Calculated properties

Calculations on Ag4AsSe4I (I-4) (temperature: 600) with self-consistent phonons (a learned potential corrected by r2SCAN, on DFT's structure as the potential relaxed it when warm) yield a static ω_min in the supercell (SCPH, r2SCAN-corrected ML potential, T = 600 K) of 16 cm^-1, a SCPH static frequency of the lowest cell-doubling phonon at 600 K with an r2SCAN-corrected MLIP of 19 cm^-1, a static frequency of the lowest-lying zone-centre optic mode at 600 K by SCPH with an interatomic potential corrected to the r2SCAN level of 24 cm^-1, a SCPH anharmonicity parameter σ at T = 600 K with an interatomic potential corrected to the r2SCAN level of 0.5, a SCPH phonon free energy at 600 K using a machine-learned potential corrected to r2SCAN of -239.3 meV atom⁻¹ and a vibrational entropy at 600 K from SCPH with an r2SCAN-corrected machine-learning potential of 634 J/(mol K).